crystal; symmetry; system; method; remark; result
TiVMo3; Cmcm; -; DFT-r2SCAN; -; formation energy -0.11 eV/atom
VMoSi3Ge; Cm, monoclinic; (100) plane strained biaxially by +4.5%; DFT (LDA); -; calculated band gap 0.00 eV
K4NaCu3F12; Im-3m, cubic; -; r2SCAN shifted to the HSE06 gap; -; "refractive index at long wavelengths 2.48; electronic permittivity 6.14; onset of direct absorption at 1 per μm 1.15 eV; calculated onset above band gap 0.00 eV; onset of direct absorption at 10 per μm 1.18 eV; direct absorption at 589 nm 33 per μm"
NaLi3Sr2Se4; Cm, monoclinic; -; DFT-r2SCAN; doubtful; electron effective mass 0.63 m_e